crystal	space group	method	sizes of spin moments (with spin-orbit coupling, Pu) [μB]	net spin moment (with spin-orbit coupling) [μB per formula unit]
NaMgPuCl6	P-31c	r2SCAN+U	4.56	4.86